First-principles data

[r²SCAN] orthorhombic Ba2CuO3 [Immm]: magnetic moment = 0.00 μB per formula unit